First-principles data

## Sc2Ir4ZnAl [P4/mmm]
DFT-r2SCAN results
unit cell volume (Z = 1): 119.7 Å³
volume per atom: 14.96 Å³

## Be2SnSiSbAs3 [P1]
DFT-HSE06 results
unit cell volume (8 atoms): 173.8 Å³

## Li4Zn4AsP3 [P-43m]
DFT-PBE results
unit cell volume: 195.6 Å³
number of formula units Z: 1

## KLuZnPo3 [Cmcm]
r2SCAN+rVV10 results
unit cell volume (24 atoms): 806.4 Å³

## HfTiGe4 [Amm2]
DFT-r2SCAN results
unit-cell volume: 203.1 Å³
number of formula units Z: 2

## ErRu2H5 [Cmmm]
DFT-r2SCAN results
volume of the conventional unit cell (Z = 2): 142.4 Å³
volume per atom: 8.900 Å³

## NaFeAs2O7 [C2]
r2SCAN+U results
volume of the unit cell: 270.2 Å³
number of atoms in the cell: 22
volume per atom: 12.28 Å³

## Nb8Sn3AuC4 [Imm2]
DFT-r2SCAN results
unit-cell volume: 501.3 Å³
number of atoms in the cell: 32

## VAgGa2 [P4/mmm]
r2SCAN+D3(BJ)-ATM results
volume of the conventional unit cell: 59.65 Å³
number of atoms in the cell: 4

## RbNaTl2BrCl3 [Pm]
DFT-PBEsol results
volume of the conventional unit cell (8 atoms): 254.3 Å³
volume per atom: 31.78 Å³

## PbCu2SiS4 [P3221]
DFT-PBEsol results
unit-cell volume: 466.1 Å³
number of formula units Z: 3
volume per atom: 19.42 Å³

## Nb3ZnMgIn [I4/mmm]
DFT-PBEsol results
cell volume V: 418.9 Å³
number of atoms in the cell: 24

## ScPdAg [I4mm]
DFT-r2SCAN results
unit cell volume (Z = 2): 105.9 Å³

## trizinc diphosphide [Pn-3m]
SevenNet-l3i5 (machine-learned potential) results
conventional cell volume: 186.5 Å³
number of atoms in the cell: 10

## barium ferroniobate [P4/mmm]
DFT-PBEsol results
remark: not the ground state
unit-cell volume (Z = 1): 130.2 Å³

## In2BiSbO8 [Immm]
DFT-r2SCAN results
volume of the unit cell: 307.4 Å³
number of atoms in the cell: 24